| formula | symmetry | method | remark | result |
|---|---|---|---|---|
| As3Ga2PSb2 | F-43m | DFT-r2SCAN | - | volume of the unit cell 1773 Å³; number of atoms in the cell 64 |
| Cs2O6Pu3 | C2/m | DFT-r2SCAN | - | volume of the unit cell (22 atoms) 465.3 Å³; volume per atom 21.15 Å³ |
| w-indium(III) nitride | - | DFT-PBEsol | - | volume of the unit cell 62.11 Å³; number of formula units Z 2 |
| HfMnO4 | P2/c | DFT-HSE06 | not the ground state | volume of the unit cell (12 atoms) 122.7 Å³ |
| Rb2MgClBr3 | Immm | r2SCAN+D3(BJ) | - | volume of the unit cell (Z = 2) 444.7 Å³; volume per atom 31.76 Å³ |
| As4Mo2NbTa | Pm | PET-OMat-S (machine-learned potential) | - | volume of the unit cell 138.5 Å³; number of formula units Z 1 |
| F4Hg2O3S | P21/c | HSE06+D3 | - | volume of the unit cell 585.2 Å³; number of formula units Z 4 |
| BaF4OTi | C2 | DFT-r2SCAN | - | volume of the unit cell (Z = 2) 198.9 Å³ |